Formula & Theory & Lowest phonon frequency ω_min in r2SCAN+U (negative if imaginary, otherwise set to 0) [cm-1] & Maximum phonon frequency (r2SCAN+U) [cm-1] & Average phonon frequency (r2SCAN+U) [cm-1] & r2SCAN+U top-to-bottom frequency ratio of the first phonon gap (1 if gapless) & r2SCAN+U ZPE [meV atom⁻¹] & Vibrational contribution to the entropy at T = 298 K from r2SCAN with a Hubbard U correction [J/(mol K)] & lab value \\
\hline
O3-NaCrO₂ & harmonic phonons (r2SCAN+U, with PBEsol+U's Born charges) & 0 & 656 & 372 & 1.08 & 69.1 & 63.6 & standard entropy 83.3 J/(mol K) (298 K) \\